Simulation summary

Calculations on orthorhombic YNi6Zn6 (Immm) with r2SCAN meta-GGA yield a conventional cell volume of 341.4 Å³ and a number of formula units Z of 2. With Stillinger-Weber (force field), we obtain for rhombohedral CdZnSe2 (R3m) a cell volume V (hexagonal axes) of 301.0 Å³ and a number of formula units Z of 3.